DFT results

## CsK₂HoP₂O₈ (P-3m1), Zr_Ho
r²SCAN with HSE06 band edges results
emission width at 300 K (hole capture at charge 0): 0.80 eV

## PdMn₄Zr₅ (P4/mmm)
r2SCAN results
largest spin moment within a sphere: 3.72 μB